When WRu4Al3 (space group I4/mmm, #139) is calculated with r²SCAN, the average volume per atom is 13.7 A^3/atom.

When Li (100) [Im-3m] grown on Au (100) [Fm-3m], lattice match 3 is calculated with r²SCAN+rVV10, the ideal work of separation is 2.63 J/m2, the d_min (film–substrate) is 2.56 Å and the work function difference (Li minus Au) is -2.05 eV.

When the (11-21) surface of DyPdIn (space group P-62m) (ending in 2 Pd over 2 Dy and, on the other side, ending in PdIn over Dy) is calculated with r²SCAN, the mean surface energy γ is 1.15 J/m2 and the average tensile surface stress (τ_11 + τ_22)/2 is 1.1 N/m.

We ran r²SCAN on Mn2Pd4InSb (space group R-3m, #166) and found that its average volume per atom is 16.4 A^3/atom.

When Ca4Ti3VN8 (space group P4mm) is calculated with r²SCAN, the largest atomic magnetic moment is 0.58 Bohr magnetons, the magnetization is 0.00 T and the energetic preference for ferromagnetism over the lowest-lying alternative ordering is -51 meV per magnetic atom.

We ran GGA-PBEsol on CaPdH6 (space group R-3m) and found that its lowest zone-center optical phonon frequency (negative if imaginary) is 108.7 1/cm, its direction-averaged optical dielectric constant is 7.077, its directionally averaged long-wavelength refractive index is 2.660 and its optical birefringence (extraordinary minus ordinary) is 0.126.

We ran r²SCAN on La2ScPd3Sn4 (space group P-4m2, #115) and found that its Pd 4d orbital occupancy per atom is 9.3, its DOS-weighted average of E − E_F over occupied Pd 4d states is -3.26 eV, its Sn 5s orbital occupancy per atom is 1.4, its DOS-weighted average of E − E_F over occupied Sn 5s states is -7.52 eV, its Sn 5p orbital occupancy per atom is 2.9 and its DOS-weighted average of E − E_F over occupied Sn 5p states is -2.55 eV.

We ran r²SCAN on Nb4CuC2S (space group P-6m2) and found that its ΔE_f is -0.61 eV atom⁻¹.

When PbMgTeO6 (space group P-31c, #163) is calculated with HSE06, the calculated E_g is 1.67 eV.

We ran r²SCAN on HfAuGa (space group F-43m) and found that its one-dimensional r.m.s. amplitude of vibration of hafnium atoms at 0 K is 0.029 Å, its one-dimensional r.m.s. amplitude of vibration of gold atoms at 0 K is 0.029 Å and its one-dimensional r.m.s. amplitude of vibration of gallium atoms at 0 K is 0.040 Å.

When Ba6Cu3N5 (space group P42mc, #105) is calculated with r²SCAN, the shear elastic modulus is 19.2 GPa, the Young's modulus of elasticity is 51.5 GPa, the Poisson's ratio σ is 0.34, the ρ is 5.71 g/cm3, the K is 54.2 GPa and the universal elastic anisotropy (A_U) is 0.32.

We ran r²SCAN on NaLiS (space group P4/nmm) (at 300 K) and found that its frequency below which phonons contribute 50% of κ_L in 100 nm grains is 118 1/cm and its frequency below which phonons contribute 90% of κ_L in 100 nm grains is 318 1/cm.

We ran r²SCAN on Y6SnP2Se3 (space group C2/m, #12) and found that its CIELAB lightness L* is 60, its colour parameter a* is 2, its b* (CIELAB color) is 1 and its C* (CIELAB color) is 2.

When v_{O} in BaAg2MgV2O8 (space group P-3, #147) (site 6g at 0.09 0.33 0.68) is calculated with r²SCAN with HSE06 band edges, the zero-phonon line for hole capture in charge state +1 is 2.38 eV, the Franck–Condon shift for hole capture at charge +1 is 0.91 eV, the mean phonon energy ħω for hole capture at q = +1 is 59 meV, the S (Huang–Rhys, lower bound) for h⁺ capture at q = +1 is 15.6, the classical hole capture barrier (q = +1) is 0.59 eV and the E_em (radiative h⁺ capture, initial charge +1) is 1.47 eV.

When H_{i} in BaZn(BO3)F (space group P-6, #174) (in the growth that favours it most) is calculated with r²SCAN with HSE06 band edges, the energy of formation for net charge +1 with the electron chemical potential at the VBM is -1.55 eV and the energy of formation for net charge -1 with the electron chemical potential at the VBM is 4.93 eV.

When interstitial H in LiN3 (space group C2/m) is calculated with r²SCAN with HSE06 band edges, the zero-phonon transition energy for electron capture by the q = +1 defect is 2.93 eV and the structural relaxation energy after a defect of charge +1 captures an electron is 2.09 eV.